Computed values

We ran DFT-PBEsol on HfSiC2 (P3m1) and found that its static dielectric constant ε_0 is 18.
We ran DFT-PBEsol on MgZnO2 (C2/m) (ε_[010] = +1%, uniaxial) and found that its static dielectric constant ε_0 is 17.
When tetragonal PbTiO3 (+0.8% (001) biaxial strain) is calculated with DFT-PBEsol, the static dielectric constant ε_0 is 125. In the lab, unstrained PbTiO3 (P4mm) shows a static permittivity of 200 (ceramic, approximate).
We ran DFT-PBEsol on InBN2 (P-4m2) (remark: doubtful) and found that its static dielectric constant ε_0 is 18.
When α-PbO2-type GeO2 is calculated with DFT-r2SCAN, the static dielectric constant ε_0 is 13. In experiments on GeO2 (phase not stated), the static permittivity is 7.44 (in the basal plane, 298 K, infrared).
When CsZnNbTe4 (I-4) is calculated with DFT-r2SCAN, the static dielectric constant ε_0 is 10.
We ran DFT (LDA) on GaN (P63/mmc) and found that its static dielectric constant ε_0 is 47. As measured, GaN (wurtzite, P63mc) has a static permittivity of 9.
We ran r²SCAN+rVV10 on RbNaBr2 (Fd-3m) and found that its static dielectric constant ε_0 is 5.
We ran r²SCAN+rVV10 on Cs2SnSe3 (C2/m) and found that its static dielectric constant ε_0 is 7.
We ran r²SCAN+rVV10 on RbNa2Au3P2 (R-3m) and found that its static dielectric constant ε_0 is 19.
When rock salt MgS is calculated with DFT-PBEsol, the static dielectric constant ε_0 is 15. As measured, it has a static permittivity of 11 (rock salt).
We ran DFT-PBEsol on rh-In2O3 (remark: doubtful) and found that its static dielectric constant ε_0 is 13.